r2SCAN+rVV10 run on AgSbP2S6 (space group P-1, no. 2) finished: electron mass (at 14° from [1−1−1]) = 0.35 m_e, electron mass (at 21° from [101]) = 0.50 m_e, electron mass (at 22° from [11−1]) = 0.92 m_e
r2SCAN+rVV10 run on Pb2AcUS6 (space group R3, no. 146) finished: electron mass (in the ab plane) = 15 m_e, electron mass (along c) = 16 m_e
r2SCAN+rVV10 run on SrZnBr4 (space group I41/a, no. 88) finished: electron mass (in the ab plane) = 0.33 m_e, electron mass (along c) = 0.42 m_e
r2SCAN run on Zn2Pd3O8 (space group C2/m, no. 12) finished: electron mass (at 28° from the normal to the ab plane) = 0.66 m_e, electron mass (at 2° from [10−1]) = 2.1 m_e, electron mass (along b) = 2.3 m_e
r2SCAN+rVV10 run on SnSiSe4 (space group P-42c) finished: electron mass (in the ab plane) = 0.20 m_e, electron mass (along c) = 0.19 m_e
r2SCAN+rVV10 run on C9H9BrCuN5 (space group P-1, no. 2) finished: electron mass (at 15° from [1−10]) = 1.9 m_e, electron mass (at 18° from [110]) = 3.3 m_e, electron mass (at 9° from the normal to the ab plane) = 10 m_e
r2SCAN+rVV10 run on LiSnSbCl6 (space group P312, no. 149) finished: electron mass (in the ab plane) = 1.2 m_e, electron mass (along c) = 0.43 m_e
r2SCAN+rVV10 run on CsMgScI6 (space group P312, no. 149) finished: electron mass (in the ab plane) = 6.0 m_e, electron mass (along c) = 28 m_e
r2SCAN run on RbCdB3O6 (space group C2/c, no. 15) finished: electron mass (at 12° from the normal to the ab plane) = 0.48 m_e, electron mass (at 12° from a) = 0.65 m_e, electron mass (along b) = 0.70 m_e
r2SCAN+rVV10 run on CsSrPSe4 (space group P21/m, no. 11) finished: electron mass (along b) = 0.47 m_e, electron mass (at 4° from the normal to the ab plane) = 0.71 m_e, electron mass (at 4° from a) = 1.1 m_e
r2SCAN run on BaTh(PO4)2 (space group C2/c, no. 15) finished: electron mass (along c) = 18 m_e
r2SCAN+U run on ZnCoO3 (space group C2/c) finished: electron mass (along c) = 5.5 m_e, electron mass (along b) = 6.5 m_e
r2SCAN run on Li2PaS3 (space group C2/m, no. 12) finished: electron mass (at 9° from [101]) = 1.7 m_e, electron mass (at 7° from [10−1]) = 4.5 m_e, electron mass (along b) = 4.6 m_e
r2SCAN run on BaRu(AsO4)2 (space group P-3, no. 147) finished: electron mass (in the ab plane) = 4.7 m_e, electron mass (along c) = 31 m_e
r2SCAN+U run on Ba2CrZrO6 (space group I4/mmm, no. 139) finished: electron mass (in the ab plane) = 0.53 m_e
r2SCAN run on BaNb2V2O11 (space group R-3m) finished: electron mass (in the ab plane) = 0.87 m_e, electron mass (along c) = 3.2 m_e